Ba$_2$ZnSn$_7$ (space group P-4m2, #115) by r2SCAN meta-GGA => colour CIELAB (L*) 83, colour CIELAB (a*) 2, colour CIELAB (b*) -1, colour CIELAB (C*) 3
Pt8Zn2Si (space group C2/m) by r2SCAN meta-GGA => states at the Fermi level per eV per atom of its element (Pt 5d) 0.54, states at the Fermi level per eV per atom of its element (Zn 3d) 0.015, states at the Fermi level per eV per atom of its element (Si 3p) 0.22
Tm2NCl3 (space group C2/m) by r2SCAN+rVV10 (remark: 4f levels left out) => energy above hull 0.0 meV/atom, density 5.99 g/cm³
Ni2Mo3O8 (space group P63mc) by RPBE (remark: in its own antiferromagnetic order) => net moment 0.00 μB per atom
Ac$_2$CuAlO$_6$ (space group P4/mmm, #123) by HSE06 hybrid DFT => calculated least direct gap 2.27 eV, calculated band gap with spin-orbit coupling 1.94 eV
Nb2VW8 (space group C2/m) by r2SCAN meta-GGA => permittivity at 633 nm (ε1) -2.3, permittivity at 633 nm (ε2) 24
I-42d AgAlS$_2$(110) grown on I-42d AgGaS$_2$(110), fit 2 by r2SCAN+rVV10 (remark: not checked against measurements) => valence offset (film less substrate) -0.25 eV, conduction offset (film less substrate) 0.69 eV
Mg$_2$CdY$_3$Cu$_3$ (space group Amm2, #38), -2.25% (001) biaxial strain by HSE06 hybrid DFT => density of states within about 0.2 eV of the Fermi level 0.630 states/eV per atom, energy relative to the unstrained cell 7.158 meV/atom, mean in-plane stress, positive in tension -2.308 GPa